Simulation summary

Formula	Space group	Case	Functional	Result
wurtz-stannite GaCd$_{2}$AgS$_{4}$	-	-	r2SCAN meta-GGA	theoretical nonpolar reference bandgap 0.79 eV
Cu$_{2}$V$_{3}$	I4/mmm	at 4 GPa	HSE06 hybrid DFT	lowest zone-center optical phonon frequency (negative if imaginary) 124.8 cm-1
ordered Al$_{0.75}$In$_{0.25}$O	Amm2	-	HISS	theoretical band gap E$_{g}$ 3.33 eV
Pd$_{2}$Sc$_{3}$Si$_{3}$	Cmcm	-	r2SCAN meta-GGA	elastic modulus c$_{11}$ 213 GPa; elastic modulus c$_{12}$ 110 GPa; elastic modulus c$_{13}$ 61.5 GPa; elastic modulus c$_{22}$ 190 GPa; elastic modulus c$_{23}$ 94.1 GPa; elastic modulus c$_{33}$ 204 GPa
ordered Mg$_{0.5}$Zn$_{0.5}$SiP$_{2}$	I-4	holes	HSE06 + SOC	thermopower at 900 K for a doping level of 1e+18 cm⁻³ 732 μV K⁻¹; thermopower at 900 K for a doping level of 1e+19 cm⁻³ 534 μV K⁻¹; thermopower at 900 K for a doping level of 1e+20 cm⁻³ 340 μV K⁻¹; thermopower at 900 K for a doping level of 1e+21 cm⁻³ 168 μV K⁻¹
NaCl-type americium phosphide	-	(110) facet, 10.0 Å thin film	r2SCAN meta-GGA	surface energy σ 1.31 J m-2
Zn$_{3}$AuSr	I4mm	-	r2SCAN meta-GGA	Au 5d orbital occupancy per atom 9.8; centroid of the occupied Au 5d PDOS (E$_{F}$ = 0) -4.89 eV; Zn 3d orbital occupancy per atom 10; centroid of the occupied Zn 3d PDOS (E$_{F}$ = 0) -7.48 eV
MgSc$_{4}$C$_{2}$S	P-6m2	-	r2SCAN meta-GGA	first-neighbor distance r(Sc–C) 2.28 angstrom; first-neighbor distance r(Sc–S) 2.63 angstrom; nearest-neighbour spacing d(Mg–Mg) 3.39 angstrom